Simulation summary

r2SCAN+U predicts that Mn2GaCr3O8 in R-3m has an effective DOS N$_{v}$ (T = 300 K) of 6.1e+19 cm^-3, a VB1–VB2 splitting in the spin channel of the VBM of 0.00 eV and a splitting between the highest spin-up and highest spin-down valence states of 0.20 eV.

r²SCAN gives Ba$_{2}$AuF$_{6}$ in Cmce an effective DOS N$_{v}$ (T = 300 K) of 7.5e+20 cm^-3, a VB1–VB2 splitting in the spin channel of the VBM of 0.00 eV and a splitting between the highest spin-up and highest spin-down valence states of 1.43 eV.

r2SCAN+rVV10 gives C30H10Eu4O26 in P-1 an effective DOS N$_{v}$ (T = 300 K) of 3.7e+20 cm^-3, a VB1–VB2 splitting in the spin channel of the VBM of 0.01 eV and a splitting between the highest spin-up and highest spin-down valence states of 0.03 eV.

r²SCAN predicts that Yb$_{2}$Cu$_{2}$O$_{5}$ in Pna2$_{1}$ has an effective DOS N$_{v}$ (T = 300 K) of 2.6e+20 cm^-3, a VB1–VB2 splitting in the spin channel of the VBM of 0.00 eV and a splitting between the highest spin-up and highest spin-down valence states of 0.51 eV.

r2SCAN+U+rVV10 predicts that V$_{3}$OI$_{7}$ in P3m1 has an effective DOS N$_{v}$ (T = 300 K) of 5.9e+19 cm^-3, a VB1–VB2 splitting in the spin channel of the VBM of 0.00 eV and a splitting between the highest spin-up and highest spin-down valence states of 0.12 eV.

r²SCAN gives SmGdV$_{2}$O$_{8}$ in I-4m2 an effective DOS N$_{v}$ (T = 300 K) of 4.3e+20 cm^-3, a VB1–VB2 splitting in the spin channel of the VBM of 0.00 eV and a splitting between the highest spin-up and highest spin-down valence states of 0.01 eV.

r2SCAN+rVV10 predicts that C$_{30}$H$_{26}$Co$_{3}$O$_{16}$ in P-1 has an effective DOS N$_{v}$ (T = 300 K) of 1.1e+21 cm^-3, a VB1–VB2 splitting in the spin channel of the VBM of 0.00 eV and a splitting between the highest spin-up and highest spin-down valence states of 0.05 eV.

r2SCAN+U gives CrTa$_{2}$O$_{6}$ in P-1 an effective DOS N$_{v}$ (T = 300 K) of 2.9e+20 cm^-3, a VB1–VB2 splitting in the spin channel of the VBM of 0.09 eV and a splitting between the highest spin-up and highest spin-down valence states of 0.02 eV.

r2SCAN+U predicts that K$_{3}$Ti$_{8}$O$_{17}$ in Cm has an effective DOS N$_{v}$ (T = 300 K) of 5e+20 cm^-3 and a VB1–VB2 splitting in the spin channel of the VBM of 2.91 eV.

r2SCAN+rVV10 predicts that K$_{3}$AcNp$_{2}$S$_{6}$ in C2/m has an effective DOS N$_{v}$ (T = 300 K) of 6.5e+19 cm^-3, a VB1–VB2 splitting in the spin channel of the VBM of 0.00 eV and a splitting between the highest spin-up and highest spin-down valence states of 2.14 eV.

r²SCAN gives GdY3S6 in P21/m an effective DOS N$_{v}$ (T = 300 K) of 2.8e+19 cm^-3, a VB1–VB2 splitting in the spin channel of the VBM of 0.35 eV and a splitting between the highest spin-up and highest spin-down valence states of 0.00 eV.

r2SCAN+U gives Bi2MnF12 in P1 an effective DOS N$_{v}$ (T = 300 K) of 1.2e+21 cm^-3, a VB1–VB2 splitting in the spin channel of the VBM of 0.05 eV and a splitting between the highest spin-up and highest spin-down valence states of 0.04 eV.

r2SCAN+rVV10 predicts that CdUO$_{2}$(TeO$_{3}$)$_{2}$ in C2/m has an effective DOS N$_{v}$ (T = 300 K) of 6.2e+19 cm^-3 and an energy offset between the first and second valence bands of 0.67 eV.

r²SCAN predicts that Ag1 F6 K2 Rb1 in P21/c has an effective DOS N$_{v}$ (T = 300 K) of 8e+20 cm^-3, a VB1–VB2 splitting in the spin channel of the VBM of 0.00 eV and a splitting between the highest spin-up and highest spin-down valence states of 1.00 eV.

r2SCAN+U predicts that KPbCrF$_{6}$ in P-31c has an effective DOS N$_{v}$ (T = 300 K) of 2.1e+20 cm^-3, a VB1–VB2 splitting in the spin channel of the VBM of 0.01 eV and a splitting between the highest spin-up and highest spin-down valence states of 1.17 eV.

r2SCAN+U predicts that Hg$_{2}$Co$_{3}$O$_{8}$ in P-1 has an effective DOS N$_{v}$ (T = 300 K) of 1.4e+20 cm^-3, a VB1–VB2 splitting in the spin channel of the VBM of 0.24 eV and a splitting between the highest spin-up and highest spin-down valence states of 0.08 eV.

r²SCAN gives Na$_{3}$Np$_{2}$PuS$_{6}$ in C2/m an effective DOS N$_{v}$ (T = 300 K) of 7.1e+19 cm^-3, a VB1–VB2 splitting in the spin channel of the VBM of 0.12 eV and a splitting between the highest spin-up and highest spin-down valence states of 2.19 eV.

r2SCAN+rVV10 gives RbTlNpBr6 in P-31c an effective DOS N$_{v}$ (T = 300 K) of 4.8e+20 cm^-3, a VB1–VB2 splitting in the spin channel of the VBM of 0.00 eV and a splitting between the highest spin-up and highest spin-down valence states of 0.17 eV.

r2SCAN+rVV10 predicts that KIn$_{2}$NpI$_{6}$ in R3 has an effective DOS N$_{v}$ (T = 300 K) of 2e+19 cm^-3, a VB1–VB2 splitting in the spin channel of the VBM of 0.03 eV and a splitting between the highest spin-up and highest spin-down valence states of 0.23 eV.

r2SCAN+rVV10 predicts that (CH$_{3}$NH$_{3}$)$_{2}$NaRuCl$_{6}$ in C2/m has an effective DOS N$_{v}$ (T = 300 K) of 2.1e+20 cm^-3, a VB1–VB2 splitting in the spin channel of the VBM of 0.00 eV and a splitting between the highest spin-up and highest spin-down valence states of 0.34 eV.

r2SCAN+U gives Cr3Ti3Nb2O16 in P1 an effective DOS N$_{v}$ (T = 300 K) of 1.9e+20 cm^-3, a VB1–VB2 splitting in the spin channel of the VBM of 0.02 eV and a splitting between the highest spin-up and highest spin-down valence states of 1.22 eV.

r2SCAN+U predicts that CuGaCrO$_{4}$ in P4$_{1}$22 has an effective DOS N$_{v}$ (T = 300 K) of 5.3e+20 cm^-3, a VB1–VB2 splitting in the spin channel of the VBM of 0.00 eV and a splitting between the highest spin-up and highest spin-down valence states of 0.57 eV.

r2SCAN+U+rVV10 predicts that Rb$_{2}$MnBr$_{5}$ in I4mm has an effective DOS N$_{v}$ (T = 300 K) of 1.2e+20 cm^-3, a VB1–VB2 splitting in the spin channel of the VBM of 0.14 eV and a splitting between the highest spin-up and highest spin-down valence states of 0.35 eV.

r2SCAN+U predicts that ZnNiFe$_{4}$O$_{8}$ in R3m has an effective DOS N$_{v}$ (T = 300 K) of 1.4e+21 cm^-3, a VB1–VB2 splitting in the spin channel of the VBM of 0.00 eV and a splitting between the highest spin-up and highest spin-down valence states of 0.60 eV.